Calculated properties

With Boltzmann equation in r²SCAN, we obtain for strontium aluminum niobate in Fm-3m (temperature: 600) a Tr(κL)/3 (r2SCAN, T = 600 K) of 4.5 W/m·K, a lattice thermal conductivity along the least conductive direction at 600 K (BTE, r2SCAN) of 4.51 W/m·K, a ratio of κL in the most conductive direction to that in the least conductive at 600 K (Boltzmann transport, r²SCAN) of 1.00, an average phonon broadening relative to mode frequency at 600 K from the BTE with the r2SCAN functional of 4.90 % and a r2SCAN BTE coherent share of κ_lat at 600 K of 22.00 %.